formula & space group & functional & result \\
\hline
TlGaO2 & R32 & r²SCAN+rVV10 & unit cell volume (hexagonal axes, Z = 6) 367.9 Å³; volume per atom 15.33 Å³ \\
cubic mercury(II) fluoride & - & optB88-vdW & unit cell volume (Z = 4) 177.0 Å³; volume per atom 14.75 Å³ \\
ilmenite-type MnGeO3 & R-3 & DFT (PBEsol) & unit cell volume (hexagonal axes) 310.7 Å³; number of formula units Z 6; volume per atom 10.36 Å³ \\
BeAl2S4 & I-42m & r2SCAN meta-GGA & unit cell volume 269.2 Å³; number of formula units Z 2 \\